BaMgGa2Al2 in P-3m1; r2SCAN; states at the Fermi level 0.49 per eV per atom
PdRh4Nb5 in P4/mmm; r2SCAN; states at the Fermi level 0.80 per eV per atom
Zn3Pt4La2Ge in P-4m2; r2SCAN; states at the Fermi level 0.48 per eV per atom
Ir3RhHf4 in I4/mmm; r2SCAN; states at the Fermi level 0.62 per eV per atom
Sn4Pt3IrCa2 in P-4m2; r2SCAN; states at the Fermi level 0.36 per eV per atom
Pt2Hf3Mg in Pmc2_1; r2SCAN; states at the Fermi level 0.59 per eV per atom
ScCeSi in I4/mmm; r2SCAN; states at the Fermi level 1.01 per eV per atom
RhScSi3 in Cmmm; r2SCAN; states at the Fermi level 0.39 per eV per atom